DFT results

Ta₅VPt₂ [No. 115], FM; DFT-LDA; density of states within about 0.4 eV of the Fermi level: 1.050 states/eV per atom; largest spin moment on one atom: 0.000 μB
CsNaTcCl₆ [No. 163]; r2SCAN+rVV10; electron density of states mass: 15 m_e; effective density of conduction states at 300 K: 1.5e+21 per cm³; distance to the next conduction band of its spin: 0.00 eV; hole mass: 8.1 m_e; hole density of states mass: 7.4 m_e; effective density of valence states at 300 K: 5.1e+20 per cm³
BaGa₂Te₂S₂ [No. 66]; r2SCAN+rVV10; mean on site force constant (Ba): 56 N/m; mean on site force constant (Ga): 154 N/m; mean on site force constant (Te): 108 N/m; mean on site force constant (S): 113 N/m
K₃Na₄Mn₁₂Ga₄As₁₂Te₄ [No. 164], double counting: fixed, bands: r2scan, kelvin: 600; r2SCAN+DMFT at 600 K with a fixed double counting; resistivity's change with a tenth of the assumed scattering rate: 12 %; paramagnet's power factor at 600 K by DMFT: 4.2 μW/(cm K²); paramagnet's electronic thermal conductivity at 600 K by DMFT: 0.5 W/(m K)
RbAuBr4 [P21/c], interstitial Br, in equilibrium with the phases into which the crystal would decompose; r2SCAN+rVV10 with HSE06 band edges; formation energy with Fermi level in mid gap: 1.49 eV
AuAgCl₆ [No. 149], under 1 GPa; HSE; change in volume: -4.140 %
BaBr₂·2H₂O [No. 15]; r²SCAN; shear modulus: 13.4 GPa; Young's modulus: 34.6 GPa; Poisson ratio: 0.29; density: 3.83 g/cm³; hydrostatic bulk modulus: 27.9 GPa; universal anisotropy index: 0.79 [measured: density 3.824 g/cm³ (monoclinic)]
HfZrN2 [R-3m]; r2SCAN+rVV10; volume: 11.8 Å³ per atom
LaV₃O₉ [No. 11]; r²SCAN; nearest neighbours (V–O): 1.63 Å; nearest neighbours (La–O): 2.46 Å
Si₃O₄ [No. 14]; MACE-MPA-0 (machine-learned potential) (remark: doubtful: it includes the strain energy of another functional's geometry); formation energy: -2.01 eV per atom
ScNiRhGa [No. 216]; r²SCAN; unscreened plasma energy of free electrons: 4.93 eV; lowest plasmon: 14.60 eV; plasmonic quality −ε1/ε2 at 633 nm: 0.00; sunlight absorbed by an opaque piece: 46 %; daylight through a 10 nm film: 34 %; mean interband ε2 from 800 to 2500 nm: 22
K₃OsH₇ [No. 42]; r²SCAN; mean electron effective mass: 0.76 electron masses